{"compound": "Ba2PtBi2", "space_group": "C2/m", "method": "r²SCAN+rVV10", "remark": "metallic, and in good metals electrons carry most of the heat", "K/G": 2.32, "longitudinal speed of sound [km s⁻¹]": 2.68, "transverse sound velocity [km s⁻¹]": 1.40, "average acoustic velocity [km s⁻¹]": 1.57, "T_Debye [K]": 145, "minimum lattice contribution to the thermal conductivity [W/m·K]": 0.29}